First-principles data

Crystal & Symmetry & Case & Method & Remark & Result \\
\hline
CaAcAgTe₃ & P2₁/m & Ac-on-Ca antisite defect (Ac_Ca) & r2SCAN+rVV10 with HSE06 band edges & - & transition level above valence band (+1/0) 1.45 eV; transition level below conduction band (+1/0) 0.03 eV \\
perovskite calcium tin oxide & - & Sn-site vanadium & HSE06 & - & transition level above valence band (+1/0) 2.12 eV; transition level below conduction band (+1/0) 2.06 eV; transition level above valence band (0/-1) 3.22 eV; transition level below conduction band (0/-1) 0.97 eV \\
Li₂MgSi & P4̄3m & Li-on-Mg antisite defect (Li_Mg), multiplicity 3, Wyckoff letter c, fractional position 0, 0.5, 0.5 & DD-RSH-CAM & - & transition level above valence band (0/-1) 0.00 eV; transition level below conduction band (0/-1) 0.44 eV \\
barytocalcite Ba₀.₅Ca₀.₅CO₃ & - & interstitial H atom (Hᵢ) & DD-RSH-CAM & - & transition level above valence band (+1/-1) 5.24 eV; transition level below conduction band (+1/-1) 4.20 eV \\
scandium tantalate (ScTaO₄) & Pnc2 & Ta interstitial (Taᵢ) & HSE06 & - & transition level above valence band (+5/+4) 3.46 eV; transition level below conduction band (+5/+4) 1.78 eV; transition level above valence band (+4/+3) 3.52 eV; transition level below conduction band (+4/+3) 1.72 eV; transition level above valence band (+3/+2) 4.02 eV; transition level below conduction band (+3/+2) 1.22 eV \\
ordered Mg₀.₅Cd₀.₂₅Zn₀.₂₅S & I4̄2m & Cd monovacancy (V_Cd) & r2SCAN with HSE06 band edges & - & transition level above valence band (-1/-2) 1.91 eV; transition level below conduction band (-1/-2) 1.55 eV \\
AgInW2O8 & P2/c & F on O's site, site 4g at 0.37 0.4 0.45 & r2SCAN with HSE06 band edges & further charges may be stable & transition level above valence band (+1/0) 2.67 eV; transition level below conduction band (+1/0) 0.85 eV \\
RuSe2 & Pa-3 & interstitial H & HSE06 & - & transition level above valence band (+1/0) 1.25 eV; transition level below conduction band (+1/0) 0.01 eV \\